Within revPBE, Ag (Fm-3m) is found to have a unit-cell volume (4 atoms) of 73.68 Å³.

Within HISS, Sc8AsP3S4 (R-3m) is found to have a unit-cell volume (hexagonal axes, 48 atoms) of 877.2 Å³ and a volume per atom of 18.27 Å³.

Within r2SCAN, CaCu2SiSe4 (I-42m) is found to have a unit-cell volume (Z = 2) of 368.3 Å³.

Within LDA, GeSi4C5 (R3m) is found to have a unit-cell volume (hexagonal axes) of 335.1 Å³ and a number of formula units Z of 3.

B2AsP (R3m) was studied in r²SCAN+rVV10, where its unit-cell volume (hexagonal axes) equals 151.2 Å³ and its number of formula units Z equals 3.

Ca2AsI (P3m1) was studied in SCAN, where its unit-cell volume equals 137.3 Å³, its number of atoms in the cell equals 4 and its volume per atom equals 34.31 Å³.

AlSb2PTe5 (P3m1) was studied in LDA, where its unit-cell volume equals 248.2 Å³, its number of formula units Z equals 1 and its volume per atom equals 27.58 Å³.

CuAlSe2 (P63/mmc) was studied in r²SCAN+D3(BJ)-ATM, where its unit-cell volume equals 173.2 Å³, its number of formula units Z equals 2 and its volume per atom equals 21.65 Å³.

Sc2HgMgS4Cl2 (C2/m) was studied in HSEsol, where its unit-cell volume equals 510.2 Å³ and its number of formula units Z equals 2.

Sc2MnSe2S2 (Cm) was studied in r2SCAN, where its unit-cell volume equals 302.4 Å³ and its number of atoms in the cell equals 14.

Within r2SCAN, AuPt2Pd5 (C2/m) is found to have a unit-cell volume (16 atoms) of 247.4 Å³.

Co2Nd2Li (P4/mbm) was studied in PBE, where its unit-cell volume (10 atoms) equals 213.6 Å³.

TiSn2O4 (P-3m1) was studied in CAM-B3LYP, where its unit-cell volume (14 atoms) equals 241.4 Å³ and its volume per atom equals 17.25 Å³.

CoErC (P42/mmc) was studied in r2SCAN (remark: doubtful), where its unit-cell volume equals 87.91 Å³ and its number of atoms in the cell equals 6.

Within r²SCAN+D3(BJ)-ATM, Ga2Li2STe3 (C2) is found to have a unit-cell volume of 427.3 Å³ and a number of atoms in the cell of 16.

Within r2SCAN, CsCo4As4 (Cmmm) is found to have a unit-cell volume (Z = 2) of 430.7 Å³.

hcp lanthanum metal (P63/mmc) was studied in PBE+SOC, where its unit-cell volume (2 atoms) equals 75.19 Å³.

In2CuAgSe2S2 (P1) was studied in r²SCAN+rVV10+SOC, where its unit-cell volume (8 atoms) equals 192.6 Å³.

Within r²SCAN+rVV10, Sn4SSe2Te (P2/m) is found to have a unit-cell volume of 218.7 Å³ and a number of formula units Z of 1.

SnAg5 (Cmmm) was studied in r2SCAN, where its unit-cell volume equals 219.7 Å³ and its number of formula units Z equals 2.

Within HSE06, Ba2PtNi3 (R-3m) is found to have a unit-cell volume (hexagonal axes, 18 atoms) of 335.7 Å³.

Ti6NiS2 (P-62m) was studied in r2SCAN, where its unit-cell volume equals 130.4 Å³, its number of formula units Z equals 1 and its volume per atom equals 14.49 Å³.

ZnCa2Si (Amm2) was studied in r2SCAN, where its unit-cell volume equals 201.6 Å³ and its number of atoms in the cell equals 8.

Within PBEsol, AcSi2 (P6/mmm) is found to have a unit-cell volume of 68.58 Å³ and a number of formula units Z of 1.